monoclinic PdTe5 [#10] by DFT-HSE06 → unit cell volume 174.9 Å³, number of atoms in the cell 6, volume per atom 29.15 Å³
trigonal Cd2ZnS3 [#156] by DFT-r2SCAN → unit cell volume (6 atoms) 140.2 Å³